crystal	symmetry	theory	result
BaLaRh4	F-43m, #216	r2SCAN	unscreened Drude plasma frequency ħω_p 4.04 eV; lowest plasmon excitation energy 9.11 eV; Q_LSP (−ε′/ε″) at 633 nm 0.54; opaque-surface solar absorptance α_sol 39 %; daylight transmittance of a 10 nm film 26 %; interband ε2 averaged over 800–2500 nm 45
Pd8Zn2In	Immm, #71	r2SCAN	unscreened Drude plasma frequency ħω_p 4.26 eV; lowest bare plasma energy over all polarisations 4.12 eV; Q_LSP (−ε′/ε″) at 633 nm 0.27; opaque-surface solar absorptance α_sol 37 %; daylight transmittance of a 10 nm film 23 %; spectral width of the hyperbolic regime 0.00 eV
NiPdCu6	P4/mmm	r2SCAN	unscreened Drude plasma frequency ħω_p 6.42 eV; Q_LSP (−ε′/ε″) at 633 nm 0.60; opaque-surface solar absorptance α_sol 32 %; daylight transmittance of a 10 nm film 27 %; spectral width of the hyperbolic regime 0.00 eV; interband ε2 averaged over 800–2500 nm 28
ScHf2Ru3	P-3m1	r2SCAN	unscreened Drude plasma frequency ħω_p 5.39 eV; lowest plasmon excitation energy 12.21 eV; opaque-surface solar absorptance α_sol 47 %; daylight transmittance of a 10 nm film 25 %; spectral width of the hyperbolic regime 0.00 eV; interband ε2 averaged over 800–2500 nm 11